Calculated properties

SrMgCuSi2 [I-4m2] by r2SCAN → field gradient Vzz (Sr) 2.47 ×10²¹ V/m², field gradient's asymmetry (Sr) 0.00, quadrupole coupling size (Sr) 18.2 MHz, highest NQR line (Sr) 3.04 MHz, field gradient Vzz (Mg) -0.83 ×10²¹ V/m², field gradient's asymmetry (Mg) 0.00
InP4N7 [Pmn21] by r2SCAN → rms displacement at 298 K (N, a) 0.069 Å, rms displacement at 298 K (N, b) 0.076 Å, rms displacement at 298 K (N, c) 0.071 Å